crystal; space group; functional; mean distance from Cl to its 3 nearest neighbours [Å]
In2ICl; C2/m; DFT (PBEsol); 2.871